hybrid DFT (HSE06) run on Bi2Sn2S5 [P-3m1] finished: calculated direct band gap = 0.80 eV, bandgap calculated with spin–orbit coupling (SOC) = 0.31 eV
r²SCAN+U+rVV10 run on Co3Si2O5(OH)4 [P31m] finished: calculated direct band gap = 3.11 eV
hybrid DFT (HSE06) run on CsSrTmBr6 [P312] (remark: 4f levels left out) finished: calculated direct band gap = 6.11 eV
hybrid DFT (HSE06) run on Li2PrNpO2Se2 [P4mm] (remark: 4f levels left out) finished: calculated direct band gap = 2.23 eV
r²SCAN+U run on TlBa2Cr2F11 [I4/mmm] finished: calculated direct band gap = 4.16 eV, bandgap calculated with spin–orbit coupling (SOC) = 4.11 eV
hybrid DFT (HSE06) run on Sm2TbIn3Te6 [C2/m] (remark: 4f levels left out) finished: calculated direct band gap = 1.03 eV
hybrid DFT (HSE06) run on CsRbCdGe [Amm2] finished: calculated direct band gap = 0.48 eV, bandgap calculated with spin–orbit coupling (SOC) = 0.48 eV
r²SCAN+rVV10 run on RbBiMnTe3 [P21/m] finished: calculated direct band gap = 1.66 eV, bandgap calculated with spin–orbit coupling (SOC) = 0.95 eV
hybrid DFT (HSE06) run on K4ZnP2 [R-3m] finished: calculated direct band gap = 1.70 eV
r²SCAN+rVV10 run on RbGaPaCl6 [P-31c] finished: calculated direct band gap = 1.25 eV, bandgap calculated with spin–orbit coupling (SOC) = 0.99 eV
PBE0 run on Na2Be4(B2O5)(BO3)2 [P1], structure relaxed at the r²SCAN level finished: calculated direct band gap = 7.61 eV
hybrid DFT (HSE06) run on ZnAlSbTe [Pmm2] finished: calculated direct band gap = 1.54 eV
hybrid DFT (HSE06) run on GdCu2InO4 [P-3m1] finished: calculated direct band gap = 1.96 eV
r²SCAN+U+rVV10 run on KCuMnCl6 [C2] finished: calculated direct band gap = 0.98 eV
hybrid DFT (HSE06) run on SrScO(BO3) [Pnma] finished: calculated direct band gap = 5.94 eV
hybrid DFT (HSE06) run on Cs3TmSc2Te6 [C2/m] (remark: 4f levels left out) finished: calculated direct band gap = 2.27 eV, bandgap calculated with spin–orbit coupling (SOC) = 1.36 eV, calculated min. direct gap (incl. SOC) = 1.98 eV